Calculated properties

1. Ba3La3AlGa2Si3 (C2, no. 5): HSE06 hybrid DFT cell volume 732.3 Å³, number of atoms in the cell 24
2. NaAu3Ge (Pa-3, no. 205): r2SCAN meta-GGA unit-cell volume 751.2 Å³, number of formula units Z 8